Ag$_2$CuGa$_2$ in I4mm, tetragonal by r2SCAN+rVV10 → volume of the unit cell (10 atoms) 155.2 Å³, volume per atom 15.52 Å³
LaPdIn2Si in I4mm by r2SCAN → volume of the unit cell 225.2 Å³, number of atoms in the cell 10
ScHf5Pd16Si7 in Pmm2 by r2SCAN → volume of the unit cell 889.1 Å³, number of atoms in the cell 58
Ti$_2$PdRhZn$_2$In$_2$ in P$\bar{4}$m2, tetragonal by PET-OMat-S (machine-learned potential) → volume of the unit cell 132.1 Å³, number of atoms in the cell 8
OsPd8 in I4/mmm by r2SCAN+D3(BJ)-ATM → volume of the unit cell (18 atoms) 265.2 Å³
Ga$_5$N$_3$As$_2$ in R3m, rhombohedral by HISS → volume of the unit cell (hexagonal axes) 454.0 Å³, number of formula units Z 3
MgAl$_2$CGe in P3m1, trigonal by BLYP → volume of the unit cell 83.30 Å³, number of formula units Z 1
europium digermanide in P6/mmm, hexagonal by LDA → volume of the unit cell 63.87 Å³, number of atoms in the cell 3
AlB3N3As in R3m by GFN1-xTB (tight binding) → volume of the unit cell (hexagonal axes) 219.1 Å³, number of formula units Z 3, volume per atom 9.129 Å³
silicon pyrophosphate in Pa$\bar{3}$, cubic by MS2 → volume of the unit cell (40 atoms) 447.2 Å³, volume per atom 11.18 Å³
LiPdIn2 in Fm-3m by r2SCAN → volume of the unit cell 281.3 Å³, number of formula units Z 4, volume per atom 17.58 Å³
Ta$_7$Ag$_6$ in R$\bar{3}$m, rhombohedral by PBEsol → volume of the unit cell (hexagonal axes) 669.0 Å³, number of formula units Z 3